First-principles data

## ordered Cd0.2Hg0.8Se in I-4
GGA-PBEsol results
remark: without LO-TO splitting
maximum zone-center phonon frequency (no LO-TO splitting): 183 cm⁻¹

## Zn2MgTe3 in Cc, electrons in the conduction band
HSE06 + SOC results
maximum S²σ/τ at 300 K for abs(S) ≥ 100 μV/K: 1.5 ×10¹⁰ W/(m K² s)

## BeMgSi2As4 in I-4, electrons in the conduction band
HSE06 + SOC results
maximum S²σ/τ at 300 K for abs(S) ≥ 100 μV/K: 8.1 ×10¹⁰ W/(m K² s)
maximum S²σ/τ at 600 K for abs(S) ≥ 100 μV/K: 36 ×10¹⁰ W/(m K² s)

## MgCN2 in R-3m, +3% [0001] uniaxial strain
LDA results
total energy per atom referenced to zero strain: 10.94 meV/atom
σ_uniaxial (tensile > 0): 11.23 GPa

## AlDyB4 in Cmmm, (201) slab
r²SCAN results
work function φ: 4.05 eV

## Ta2ZrC3 in P-3m1
revTPSS results
formation enthalpy: -0.83 eV per atom

## VK3Br6 in R-3c
r²SCAN+U+rVV10 results
maximum integrated spin magnetization within an atomic sphere: 1.85 Bohr magnetons
average spin splitting within 1 eV below the valence band maximum: 0.004 eV
average spin splitting in the lowest 1 eV of unoccupied states: 0.00 eV
altermagnetic stabilisation energy, min E_other − min EAM: 0.2 meV per magnetic atom

## Sc3ZnN in Pm-3m, (100) surface
GGA-PBEsol results
surface energy γ: 1.45 J m-2

## VMg2F6 in P42/mnm
r²SCAN+U results
effective hole mass parallel to the ab plane: 31 mₑ

## K2Zn(SeO4)2·6H2O in P21/c
HSE results
theoretical minimum vertical gap between the valence and conduction bands: 6.07 eV
theoretical band gap with SOC: 6.05 eV

## TaLa3O7 in P-1, electrons in the conduction band
r²SCAN + SOC results
Seebeck coefficient at 600 K and a carrier concentration of 1e+18 cm⁻³: -707 μV/K
Seebeck coefficient at 600 K and a carrier concentration of 1e+19 cm⁻³: -508 μV/K
Seebeck coefficient at 600 K and a carrier concentration of 1e+20 cm⁻³: -310 μV/K
Seebeck coefficient at 600 K and a carrier concentration of 1e+21 cm⁻³: -117 μV/K

## Ru5Sc6Si in Cmmm
r²SCAN results
ε″ (interband, 0.5 eV): 84
ε″ (interband, 0.75 eV): 54
ε″ (interband, 1 eV): 27
ε″ (interband, 1.25 eV): 19
ε″ (interband, 1.5 eV): 17
ε″ (interband, 2 eV): 15

## CsRbK4Br6 in C2/m
HSE results
formation enthalpy: -1.93 eV per atom

## SnCuF6 in C2/c
r²SCAN+U results
minimum copper–fluorine bond distance d_min: 1.90 Å
minimum tin–fluorine bond distance d_min: 1.96 Å

## Pd8Si2P in C2/m
r²SCAN results
avg. Bader charge (Pd): -0.23 e
avg. Bader charge (Si): 0.93 e
avg. Bader charge (P): 0.00 e

## C10H20MgO12 in P-1
r²SCAN+rVV10 results
energy above hull (E_hull): 123 meV/atom
atomisation energy per atom: 4.54 eV per atom
crystal density: 1.67 g/cm^3

## Ca6AuSb2 in P-62m, (10-10) surface, 21.3 Å film
r²SCAN+SOC results
remark: doubtful: it includes the strain energy of another functional's geometry
surface energy γ: 0.58 J m-2

## Al14Cr in P42/mnm
r²SCAN results
electric field gradient Vzz at Cr: 0.68 ×10²¹ V/m²
EFG asymmetry (Cr): 0.77
magnitude of e²qQ/h at the Cr site: 2.46 MHz
highest nuclear quadrupole resonance frequency of chromium: 1.34 MHz

## Zr2VZn in P4/mmm
r²SCAN results
DOS near EF (about ±0.2 eV): 1.340 states/eV per atom
mean Fermi speed: 2.777 10⁵ m/s
orientationally averaged unscreened plasma frequency: 4.380 eV
free-carrier plasma energy in the ab plane: 4.674 eV
Drude plasma frequency for light polarized along c: 3.723 eV
product of resistivity and electron mean free path, averaged over directions: 9.037 10⁻¹⁶ Ω m²

## CdHgZn2Se4 in P3m1, +6.75% shear strain between [11-20] and [1-100]
Stillinger-Weber (force field) results
remark: without LO-TO splitting
maximum zone-center phonon frequency (no LO-TO splitting): 322 cm⁻¹

## MgNi2Bi4 in Cmcm
r²SCAN+rVV10 results
layer exfoliation energy: 35.6 meV/Å^2
E_exf: 135 meV/atom
N(EF) of the monolayer: 0.44 per eV per atom
monolayer WF: 4.10 eV
layer thickness between outermost atomic planes: 3.49 Å

## Pa2PBr2 in C2/m
r²SCAN+rVV10 results
net magnetization: 0.00 Bohr magnetons per atom

## CoSi2(111) deposited on Au(111)
r²SCAN+rVV10 results
interface separation energy: 2.55 J m-2
shortest interfacial contact distance: 2.39 Å
interfacial contact potential: -0.0978 eV

## SnIn2ZnP4 in I-42m
Boltzmann equation in r²SCAN+rVV10 results
Wigner coherence term as a fraction of the total lattice thermal conductivity at 300 K (r2SCAN, Boltzmann transport): 0.18 %
r2SCAN Boltzmann-transport lattice thermal conductivity anisotropy (highest/lowest direction) at 300 K: 1.00
r2SCAN BTE phonon thermal conductivity κph in the direction of poorest heat conduction at 300 K: 39.71 W/mK
r2SCAN BTE mode-averaged phonon linewidth normalized by frequency at 300 K: 0.33 %
isotropic average of the lattice thermal conductivity tensor at 300 K (Boltzmann transport, r2SCAN meta-GGA): 39.72 W/mK